Task: estimate the HSE06 result for tetragonal AgCuIn₂Te₄ (I-42m).
Answer: conventional cell volume (16 atoms) 516.3 Å³

Task: estimate the LDA result for hexagonal B₂NSb (P-6m2).
Answer: unit cell volume 58.13 Å³, number of formula units Z 1 and volume per atom 14.53 Å³